Computed values

r2SCAN predicts that the Pd_Sr–Sr_Pd double antisite in Pd$_{5}$Sr (space group P6/mmm, #191) (charge: 0) has a defect formation energy E$_{form}$ of a closely spaced antisite pair of 3.31 eV.
r2SCAN gives Al and Si on each other's sites in 1H-CaAlSi (space group P-6m2) (charge: 0) a defect formation energy E$_{form}$ of a closely spaced antisite pair of 0.53 eV.